{"formula": "Fe7Ru", "sg": "Fm-3m", "xc": "DFT-HSE06", "remark": "another spin order may be lower", "net magnetic moment [μB/formula unit]": 23.26}
{"formula": "HgB2S4", "sg": "P-1", "xc": "DFT-r2SCAN", "magnetic moment [μB/formula unit]": 0.00}
{"formula": "Tl2Ca2O5", "sg": "Cmc21", "xc": "DFT-r2SCAN", "magnetic moment [μB/formula unit]": 0.00}
{"formula": "Cu2GeO3", "sg": "P6_3/mmc", "xc": "DFT-HSE06", "total magnetic moment per formula unit [μB]": 0.00}
{"formula": "Gd2B3C2", "sg": "Cmmm", "xc": "DFT-PBEsol", "remark": "other calculations of this phase find no net moment", "total magnetic moment [μB/formula unit]": 14.14}
{"formula": "SrTa2H6", "sg": "Fd-3m", "xc": "DFT-r2SCAN", "net magnetic moment [μB per formula unit]": 0.00}
{"formula": "Th2S3-type Ti2O3", "sg": "Pnma", "xc": "DFT-HSE06", "total magnetic moment per formula unit [μB]": 0.00}
{"formula": "Ni2(SO4)3 (nickel(III) sulfate)", "sg": "C2/c", "xc": "r²SCAN+U", "magnetic moment [μB per formula unit]": 0.00}
{"formula": "KAl2Ge2", "sg": "Pnma", "xc": "DFT-r2SCAN", "total spin moment [μB/formula unit]": 0.00}
{"formula": "Ti2Cr2Al7Ga5", "sg": "I-42m", "xc": "DFT-r2SCAN", "remark": "another spin order may be lower", "net magnetic moment [μB per formula unit]": 4.70}
{"formula": "Cu2V2O7 (copper pyrovanadate)", "sg": "C2/c", "xc": "DFT-r2SCAN", "net magnetic moment [μB/formula unit]": 0.00}
{"formula": "MoRh2Co", "sg": "I4/mmm", "xc": "DFT (LDA)", "remark": "another spin order may be lower", "magnetic moment [μB/formula unit]": 1.28}
{"formula": "NaMgCrF6", "sg": "P-31c", "xc": "r²SCAN+U", "net magnetic moment [μB/formula unit]": 3.00}
{"formula": "Co3Al", "sg": "I4/mmm", "xc": "HSEsol", "remark": "another spin order may be lower", "magnetic moment [μB per formula unit]": 5.20}
{"formula": "V2RuN", "sg": "P6_3/mmc", "xc": "DFT-r2SCAN", "total magnetic moment per formula unit [μB]": 0.00}
{"formula": "TaReCoGe", "sg": "F-43m", "xc": "DFT-r2SCAN", "magnetic moment per formula unit [μB]": 0.00}
{"formula": "BaSrZrTiO6", "sg": "P4/nmm", "xc": "DFT-HSE06", "total spin moment per formula unit [μB]": 0.00}
{"formula": "Li2TeO4 (lithium tellurate)", "sg": "C2/c", "xc": "r²SCAN+rVV10", "net magnetisation per formula unit [μ_B]": 0.00}
{"formula": "lithium azide (LiN3)", "sg": "C2/m", "xc": "DFT-r2SCAN", "total magnetic moment [μB/formula unit]": 0.00}
{"formula": "WFe2Ni5", "sg": "I4/mmm", "xc": "SCAN+rVV10", "remark": "another spin order may be lower", "net moment [μB/formula unit]": 5.74}
{"formula": "CoGe (cobalt monogermanide)", "sg": "Pm-3m", "xc": "DFT-PBE", "magnetic moment per formula unit [μB]": 0.74}
{"formula": "MnFe2SiGe", "sg": "P2/m", "xc": "DFT-r2SCAN", "remark": "another spin order may be lower", "net magnetisation [μB per formula unit]": 7.37}
{"formula": "FePt2Ni5", "sg": "P4/mmm", "xc": "DFT (LDA)", "remark": "another spin order may be lower", "magnetic moment [μB/formula unit]": 6.57}
{"formula": "K2CaCdAs2", "sg": "Ibam", "xc": "HSEsol", "magnetic moment [μB per formula unit]": 0.00}